| compound | symmetry | system | theory | bulk modulus K [GPa] |
|---|---|---|---|---|
| Pd4Au4Ag | I4/mmm | - | PET-MAD-S 1.6 (machine-learned potential) | 134 |
| Cr3MnSn2 | P4mm, No. 99 | - | HSE03 | 194 |
| NaMn6(P3O10)(P2O7)2 | P21/m, No. 11 | - | r²SCAN+U | 94 |
| Sc4RhZn3 | Pmmm, No. 47 | - | r2SCAN | 94 |
| Ni2PdCuSn4 | P-3m1 | - | PBEsol | 118 |
| Ti2Fe12P7 | P-6, No. 174 | - | r2SCAN | 180 |
| AlTa4S8 | P63/mmc, No. 194 | - | r2SCAN | 95 |
| YThAu2InSn | P-4m2 | - | r2SCAN | 91 |
| Sr6Ga2N | P21/c, No. 14 | - | r2SCAN | 21 |
| Ba2Zn2SiPb | P-6m2, No. 187 | - | HSE06 | 39 |
| titanium tetrafluoride (TiF4) | P-1, No. 2 | - | r²SCAN+rVV10 | 20 |
| Pb2Al2Si2O9 | Pbcn, No. 60 | - | r2SCAN | 104 |
| Ta4WCr | P4/mmm, No. 123 | - | r2SCAN | 219 |
| Ba2Ga2O5 | C2/m | - | SevenNet-l3i5 (machine-learned potential) | 86 |
| LiTiCoSn | F-43m, No. 216 | on the lattice of LiTiRhSn | PBEsol | 86 |
| Mn3FeCo4 | P4/mmm, No. 123 | - | r2SCAN | 205 |